Computed values

Formula  Method  Interfacial work of separation [J/m2]  Shortest distance across the interface [angstrom]  Interfacial dipole shift [eV]
monoclinic Y2SiO5(20-1)/orthorhombic CaSO4(001) interface  r2SCAN+rVV10  1.09  2.23  -0.41